With r2SCAN+U, we obtain for SrCoGe2O6 [C2/c] a magnitude of the Co quadrupole coupling constant of 98.9 MHz, a max. NQR freq. (Co) of 21.0 MHz, a V$_{zz}$ at the Ge nucleus of -11.2 ×10²¹ V/m², a germanium electric field gradient (EFG) asymmetry parameter of 0.68, a magnitude of the Ge quadrupole coupling constant of 53.3 MHz and a max. NQR freq. (Ge) of 8.54 MHz. Calculations on CaAu$_5$Zn$_2$ [Immm, #71] with r²SCAN yield a magnitude of the Zn quadrupole coupling constant of 16.4 MHz and a max. NQR freq. (Zn) of 4.83 MHz. Calculations on SrCa2 [Immm] with r²SCAN yield a magnitude of the Ca quadrupole coupling constant of 0.111 MHz and a max. NQR freq. (Ca) of 0.023 MHz. Calculations on Bi2NpMoO8 [C2/m] with r2SCAN+U yield a magnitude of the Mo quadrupole coupling constant of 3.22 MHz and a max. NQR freq. (Mo) of 0.880 MHz. Calculations on MnTi2O5 [C2/c] with r2SCAN+U yield a magnitude of the Ti quadrupole coupling constant of 9.55 MHz and a max. NQR freq. (Ti) of 1.99 MHz. With r²SCAN, we obtain for LaMgAuGe$_2$ [I-4m2, #119] a magnitude of the Mg quadrupole coupling constant of 3.94 MHz, a max. NQR freq. (Mg) of 1.18 MHz, a V$_{zz}$ at the Ge nucleus of -11.0 ×10²¹ V/m², a germanium electric field gradient (EFG) asymmetry parameter of 0.80, a magnitude of the Ge quadrupole coupling constant of 52.3 MHz and a max. NQR freq. (Ge) of 8.24 MHz. Calculations on C$_{18}$H$_{24}$CuN$_{12}$O$_{10}$V$_2$ [P-1, #2] with r2SCAN+rVV10 yield a magnitude of the V quadrupole coupling constant of 6.39 MHz and a max. NQR freq. (V) of 1.24 MHz. Calculations on TaPtGa [P6$_3$/mmc, #194] with r²SCAN yield a magnitude of the Ga quadrupole coupling constant of 34.4 MHz and a max. NQR freq. (Ga) of 17.2 MHz. Calculations on K4BeBi2 [R-3m] with r2SCAN+rVV10 yield a magnitude of the Bi quadrupole coupling constant of 35.1 MHz and a max. NQR freq. (Bi) of 5.85 MHz. Calculations on Na2Pt(OH)6 [P-3] with r2SCAN+rVV10 yield a magnitude of the O quadrupole coupling constant of 8.01 MHz, a max. NQR freq. (O) of 2.21 MHz, a V$_{zz}$ at the H nucleus of 3.68 ×10²¹ V/m², a hydrogen electric field gradient (EFG) asymmetry parameter of 0.09, a magnitude of the H quadrupole coupling constant of 0.254 MHz and a max. NQR freq. (H) of 0.196 MHz. Calculations on MnAu6Ge [I4/mmm] with r²SCAN yield a magnitude of the Ge quadrupole coupling constant of 12.9 MHz and a max. NQR freq. (Ge) of 2.15 MHz. With r2SCAN+rVV10, we obtain for C16H18OS [P-1] a magnitude of the S quadrupole coupling constant of 31.3 MHz and a max. NQR freq. (S) of 16.0 MHz. With r²SCAN, we obtain for NaGd(SO$_4$)$_2$·H$_2$O [P3$_2$21, #154] a magnitude of the Gd quadrupole coupling constant of 160 MHz, a max. NQR freq. (Gd) of 87.5 MHz, a V$_{zz}$ at the H nucleus of 4.17 ×10²¹ V/m², a hydrogen electric field gradient (EFG) asymmetry parameter of 0.12, a magnitude of the H quadrupole coupling constant of 0.288 MHz and a max. NQR freq. (H) of 0.225 MHz. With r2SCAN+U, we obtain for SrCuMgF$_6$ [C2/c, #15] a magnitude of the Cu quadrupole coupling constant of 161 MHz, a max. NQR freq. (Cu) of 80.3 MHz, a V$_{zz}$ at the Mg nucleus of -0.53 ×10²¹ V/m², a magnesium electric field gradient (EFG) asymmetry parameter of 0.65, a magnitude of the Mg quadrupole coupling constant of 2.55 MHz and a max. NQR freq. (Mg) of 0.715 MHz. Calculations on MgGa$_3$Al [Cmce, #64] with r²SCAN yield a magnitude of the Al quadrupole coupling constant of 7.25 MHz and a max. NQR freq. (Al) of 2.17 MHz. Calculations on Ba$_2$Pd$_3$Sn$_4$Ge [P-4m2, #115] with r²SCAN yield a magnitude of the Ge quadrupole coupling constant of 54.8 MHz and a max. NQR freq. (Ge) of 9.13 MHz. With r²SCAN, we obtain for HfZr$_2$Rh$_2$CuAl$_3$ [Amm2, #38] a magnitude of the Cu quadrupole coupling constant of 20.9 MHz and a max. NQR freq. (Cu) of 10.4 MHz. Calculations on Sc$_4$CuGaO [Cmcm, #63] with r²SCAN yield a magnitude of the Ga quadrupole coupling constant of 4.03 MHz, a max. NQR freq. (Ga) of 2.04 MHz, a V$_{zz}$ at the O nucleus of 2.69 ×10²¹ V/m², an oxygen electric field gradient (EFG) asymmetry parameter of 0.03, a magnitude of the O quadrupole coupling constant of 1.66 MHz and a max. NQR freq. (O) of 0.499 MHz. Calculations on Ca$_3$RhIn$_3$Ge$_2$ [P-62m, #189] with r²SCAN yield a magnitude of the Ge quadrupole coupling constant of 69.4 MHz and a max. NQR freq. (Ge) of 11.6 MHz. With r2SCAN+rVV10, we obtain for Ba$_2$RuRhSi$_2$ [P-4m2, #115] a magnitude of the Ru quadrupole coupling constant of 59.3 MHz, a max. NQR freq. (Ru) of 17.8 MHz, a V$_{zz}$ at the Rh nucleus of 6.24 ×10²¹ V/m², a rhodium electric field gradient (EFG) asymmetry parameter of 0.00, a V$_{zz}$ at the Si nucleus of -1.24 ×10²¹ V/m² and a silicon electric field gradient (EFG) asymmetry parameter of 0.48. Calculations on Ba$_2$SrIn [P4mm, #99] with r²SCAN yield a magnitude of the In quadrupole coupling constant of 118 MHz and a max. NQR freq. (In) of 19.7 MHz. With r2SCAN+U, we obtain for NiAu2AlO6 [C2/c] a magnitude of the Al quadrupole coupling constant of 9.12 MHz and a max. NQR freq. (Al) of 2.52 MHz. Calculations on SrCuF$_4$ [I4/mcm, #140] with r²SCAN yield a magnitude of the Cu quadrupole coupling constant of 68.8 MHz, a max. NQR freq. (Cu) of 34.4 MHz, a V$_{zz}$ at the F nucleus of 8.70 ×10²¹ V/m² and a fluorine electric field gradient (EFG) asymmetry parameter of 0.32. With r²SCAN, we obtain for ScZrAs2 [R-3m] a magnitude of the Zr quadrupole coupling constant of 4.84 MHz, a max. NQR freq. (Zr) of 1.45 MHz, a V$_{zz}$ at the As nucleus of -0.25 ×10²¹ V/m², an arsenic electric field gradient (EFG) asymmetry parameter of 0.00, a magnitude of the As quadrupole coupling constant of 1.90 MHz and a max. NQR freq. (As) of 0.950 MHz. Calculations on MgPdAl [Imma, #74] with r²SCAN yield a magnitude of the Pd quadrupole coupling constant of 132 MHz, a max. NQR freq. (Pd) of 39.6 MHz, a V$_{zz}$ at the Al nucleus of -2.55 ×10²¹ V/m², an aluminum electric field gradient (EFG) asymmetry parameter of 0.10, a magnitude of the Al quadrupole coupling constant of 9.02 MHz and a max. NQR freq. (Al) of 2.70 MHz. With r²SCAN, we obtain for rhombohedral Sr₂Pd₆ZnB [R3̄m, No. 166] a magnitude of the Pd quadrupole coupling constant of 123 MHz, a max. NQR freq. (Pd) of 36.4 MHz, a V$_{zz}$ at the Zn nucleus of -8.10 ×10²¹ V/m², a zinc electric field gradient (EFG) asymmetry parameter of 0.00, a magnitude of the Zn quadrupole coupling constant of 23.9 MHz and a max. NQR freq. (Zn) of 7.17 MHz. Calculations on Ca$_2$Zn$_4$In$_3$Al [P-4m2, #115] with r²SCAN yield a magnitude of the Al quadrupole coupling constant of 5.15 MHz and a max. NQR freq. (Al) of 1.55 MHz. Calculations on BaAu2In [Pnma] with r²SCAN yield a magnitude of the In quadrupole coupling constant of 178 MHz and a max. NQR freq. (In) of 29.7 MHz. Calculations on Ti2RuPd [P4/mmm] with r²SCAN yield a magnitude of the Ru quadrupole coupling constant of 40.9 MHz, a max. NQR freq. (Ru) of 12.3 MHz, a V$_{zz}$ at the Pd nucleus of 1.00 ×10²¹ V/m², a palladium electric field gradient (EFG) asymmetry parameter of 0.00, a magnitude of the Pd quadrupole coupling constant of 16.0 MHz and a max. NQR freq. (Pd) of 4.81 MHz. With r2SCAN+rVV10, we obtain for Rb2K3LiI6 [C2/m] a magnitude of the Li quadrupole coupling constant of 0.024 MHz and a max. NQR freq. (Li) of 0.012 MHz. Calculations on C$_{14}$H$_{20}$ClN [P2$_1$, #4] with r2SCAN+rVV10 yield a magnitude of the Cl quadrupole coupling constant of 5.87 MHz and a max. NQR freq. (Cl) of 2.97 MHz. With r²SCAN, we obtain for ThMgZn$_4$ [P6/mmm, #191] a magnitude of the Mg quadrupole coupling constant of 4.16 MHz, a max. NQR freq. (Mg) of 1.25 MHz, a V$_{zz}$ at the Zn nucleus of 3.25 ×10²¹ V/m², a zinc electric field gradient (EFG) asymmetry parameter of 0.00, a magnitude of the Zn quadrupole coupling constant of 9.58 MHz and a max. NQR freq. (Zn) of 2.87 MHz.